Calculated properties

r2SCAN predicts that Nb2B in No. 87 has a minimum over directions of the phonon-limited resistivity ρ at 300 K (r2SCAN, with SOC correction if any) of 23.59 uOhm cm. r2SCAN predicts that YGaAl in No. 187 (spin-orbit: if heavy) has a minimum over directions of the phonon-limited resistivity ρ at 300 K (r2SCAN, with SOC correction if any) of 18.15 uOhm cm, a ratio of worst-direction to best-direction resistivity in r2SCAN, after any SOC correction of 1.88, a phonon contribution to the electrical resistivity at 77 K (Ziman formula) of 3.62 uOhm cm, a temperature coefficient of the phonon-limited resistivity at 300 K (r2SCAN, with any spin-orbit correction) of 0.360 % per K, a r2SCAN Drude scattering time τ of electrons at 300 K, including any SOC correction of 10.4 fs and a plasma frequency ωp (r²SCAN, with any spin-orbit correction) of 4.68 eV. r2SCAN predicts that V2Al2C in No. 166 (spin-orbit: if heavy) has a minimum over directions of the phonon-limited resistivity ρ at 300 K (r2SCAN, with SOC correction if any) of 19.63 uOhm cm, a ratio of worst-direction to best-direction resistivity in r2SCAN, after any SOC correction of 2.13, a phonon contribution to the electrical resistivity at 77 K (Ziman formula) of 1.41 uOhm cm, a temperature coefficient of the phonon-limited resistivity at 300 K (r2SCAN, with any spin-orbit correction) of 0.444 % per K, a r2SCAN Drude scattering time τ of electrons at 300 K, including any SOC correction of 18.4 fs and a plasma frequency ωp (r²SCAN, with any spin-orbit correction) of 3.34 eV. r2SCAN gives ScNbB4 in No. 71 (spin-orbit: if heavy) a minimum over directions of the phonon-limited resistivity ρ at 300 K (r2SCAN, with SOC correction if any) of 7.61 uOhm cm, a ratio of worst-direction to best-direction resistivity in r2SCAN, after any SOC correction of 1.10, a phonon-limited resistivity at 77 K from the Ziman formula (r2SCAN, including any spin-orbit correction) of 0.41 uOhm cm, a temperature coefficient of the phonon-limited resistivity at 300 K (r2SCAN, with any spin-orbit correction) of 0.511 % per K, a r2SCAN Drude scattering time τ of electrons at 300 K, including any SOC correction of 34.1 fs and a plasma frequency ωp (r²SCAN, with any spin-orbit correction) of 4.24 eV. r2SCAN gives LiPd2Be15 in No. 156 a minimum over directions of the phonon-limited resistivity ρ at 300 K (r2SCAN, with SOC correction if any) of 12.27 uOhm cm. r2SCAN predicts that TcAl in No. 129 has a minimum over directions of the phonon-limited resistivity ρ at 300 K (r2SCAN, with SOC correction if any) of 20.43 uOhm cm.